Computed values

trigonal F₃FrK₂ (P3̄m1), -1.2% strain applied along the [0001] axis by SG4 => lowest optical phonon frequency at Γ (imaginary shown as negative) 49.56 cm-1, ⟨ε_∞⟩ 2.253, mean long-wavelength refractive index 1.501, birefringence (n_e − n_o) -0.036
rhombohedral CuF₁₂Rb₆ (R3̄) by HSE06 => calculated minimum direct energy gap 3.26 eV
monoclinic Ba₃Mo₂O₉Y (C2/m) by r²SCAN+U => magnetic moment 0.0 μB per atom
monoclinic O₅Sn₂W (P2₁/c) by r²SCAN+rVV10 => electron effective mass m* 1.90 m0
Fm-3m MnO(100) on Fm-3m PbSe(100) by r²SCAN+rVV10 with HSE06 band edges => band offset VBM(MnO) − VBM(PbSe) -0.46 eV
orthorhombic BiInZr₆ (Amm2) by r²SCAN => free-carrier plasma energy without interband screening 2.66 eV, lowest principal unscreened plasma frequency 2.31 eV, energy of the lowest-lying plasmon 16.11 eV, solar absorptance of an opaque sample 43 %, T_lum (film thickness 10 nm) 21 %, width of the energy range where the principal components of Re ε differ in sign 0.00 eV
monolayer HfS2 on WSi2(110) by r²SCAN+rVV10 => unrelaxed work of separation W_sep 0.839 J/m2, interlayer distance 2.716 Å, WF of the contact 4.328 eV, ΔE_vac on adding the sheet 0.723 eV
orthorhombic F₃NaNi (Cmcm) by r²SCAN+U => electron m* (∥ a) 4.5 m0, electron effective mass m_e* along the b direction 9.2 m0
MgBeSi2P4 (I-4), Al on Be's site by r²SCAN with HSE06 band edges => E(+1/0) - E_VBM 1.93 eV, donor ionization energy (+1/0) 0.05 eV
BaSr2UO6 (Pc) by HSE06 => calculated minimum direct energy gap 4.28 eV, crystallographic density D_x 6.43 g/cm^3, energy relative to the most stable decomposition products 18 meV per atom
orthorhombic CuPd₂Ti (Pmmn) by r²SCAN => free-carrier plasma energy without interband screening 4.43 eV, lowest principal unscreened plasma frequency 3.45 eV, energy of the lowest-lying plasmon 9.68 eV, solar absorptance of an opaque sample 43 %, T_lum (film thickness 10 nm) 17 %, width of the energy range where the principal components of Re ε differ in sign 0.00 eV
monoclinic O₉ScV₃ (P2₁/m) by HSE06 => calculated band gap E_g 4.2 eV
orthorhombic CaNNbO₂ (Pmc2₁) by r²SCAN => calculated band gap E_g 2.1 eV; vs experimental value: CaNNbO2 (Pnma): optical gap = 1.9 eV (powder, diffuse reflectance onset)
tetragonal InIrMg₂ (I4̄m2) by r²SCAN => volume-specific absorption cross-section σ_abs/V of a small sphere in H₂O (400–700 nm) 12 μm²/μm³, volume-specific absorption cross-section σ_abs/V of a small sphere in H₂O (700–1350 nm) 7.9 μm²/μm³
cubic PSr₄ (Pm3̄m) by r²SCAN+rVV10 => free-carrier plasma energy without interband screening 1.60 eV, energy of the lowest-lying plasmon 4.34 eV, energy width of the transparent range above the plasmon 0.00 eV, solar absorptance of an opaque sample 58 %, T_lum (film thickness 10 nm) 49 %, average interband ε₂ between 800 and 2500 nm 16
ZnGaAsS (R3m), S on As's site, in the growth that favours it most by r²SCAN with HSE06 band edges => defect formation energy at the valence band maximum (q = +1) -0.48 eV, defect formation energy at the valence band maximum (q = 0) 1.42 eV, defect formation energy at the valence band maximum (q = -1) 3.53 eV
hexagonal BaCr₉Ga₃O₁₉ (P6₃mc) by r²SCAN+U => calculated minimum direct energy gap 2.26 eV
rhombohedral GeIn₂O₆Zn (R3) by r²SCAN => average LO phonon energy 66 meV
orthorhombic AsGa₂InN₂ (Imm2), +1.5% (001) biaxial strain, out-of-plane dimension fixed by PBEsol => lowest optical phonon frequency at Γ (imaginary shown as negative) 66.55 cm-1
Sr₂TiO₄(001) (I4/mmm) on a LaSF(001) (P4/nmm) substrate, fit 3 by r²SCAN+rVV10 => ideal work of separation 0.723 J/m2, smallest cross-interface atomic separation 2.03 Å, interface dipole barrier -2.19 eV
cubic IrSn₂ (Fm3̄m) by B3LYP => formation energy from the elements -0.3 eV/atom
MgSiAs₀.₅P₁.₅ (I4̄2d), random solid solution by HSE06 => calculated band gap E_g 1.9 eV
cubic ordered Cd₀.₇₅Zn₀.₂₅Te (P4̄3m) by r²SCAN => rms displacement of Zn along one axis at 0 K 5.2 pm, rms displacement of Zn along one axis at 300 K 13.8 pm, rms displacement of Cd along one axis at 0 K 4.8 pm, rms displacement of Cd along one axis at 300 K 14.6 pm, rms displacement of Te along one axis at 0 K 4.2 pm, rms displacement of Te along one axis at 300 K 12.2 pm
orthorhombic CrCuHfS₄ (Imma) by r²SCAN => hole mass along the b-axis 0.72 m0, m_h* along c 0.90 m0, hole effective mass along the a axis 0.90 m0
monoclinic Eu₄Hf₁₃N₂₁ (C2/m), neutral N monovacancy by r²SCAN => ΔM_tot per vacancy -2.09 μ_B
CaAgSbO4 (I-4) by MACE-MPA-0 (machine-learned potential) (remark: doubtful: it relaxed to a cell whose proportions differ from the given one's by over 8%) => C44 12.20 GPa, VRH Poisson's ratio 0.392, isotropic aggregate V_P 3.725 km/s, speed of sound (shear waves, polycrystal) 1.568 km/s, elastic Debye temperature θ_D 191.8 K
rhombohedral AsCsF₆ (R3̄), free carriers (electrons) by r²SCAN + spin-orbit coupling => Seebeck coefficient (1e+18 cm⁻³ doping, 900 K) -623 μV K⁻¹, Seebeck coefficient (1e+19 cm⁻³ doping, 900 K) -425 μV K⁻¹, Seebeck coefficient (1e+20 cm⁻³ doping, 900 K) -233 μV K⁻¹, Seebeck coefficient (1e+21 cm⁻³ doping, 900 K) -75 μV K⁻¹
Y3Co3Ni (Cmcm) by r²SCAN => nearest-neighbour spacing d(Co–Co) 2.30 Å, minimum cobalt–nickel bond distance d_min 2.45 Å, minimum yttrium–cobalt bond distance d_min 2.85 Å
tetragonal Pb₃SnTe₄ (P4/mmm), Sn(3d) photoemission peak, reference: white tin, in space group 141 by r²SCAN => BE relative to the VBM 485.70 eV, XPS chemical shift 0.80 eV, core-level shift excluding final-state screening 0.30 eV, core-level shift due to final-state effects 0.49 eV
monoclinic MnO₁₀P₂V₂ (P2₁/c) by r²SCAN+U => band gap pressure coefficient -24.5 meV/GPa, calculated bandgap volume deformation potential α_V 2.22 eV, calculated slope of the minimum direct gap vs. ln(V/V_0) 2.30 eV, d(log moment)/d(log volume) 0.11, incompressibility K 90.5 GPa
tetragonal AuGa₂LaNi (P4/nmm) by r²SCAN => DOS at E_F 0.61 per eV per atom
half-Heusler HfPtSn by r²SCAN => Kurtz–Perry effective second-harmonic generation coefficient d_KP 58.2 pm/V, maximum second-order NLO coefficient d for co-polarized fundamental and SH waves 79.4 pm/V, refractive index n 3.835, Miller's ratio 0.023 pm/V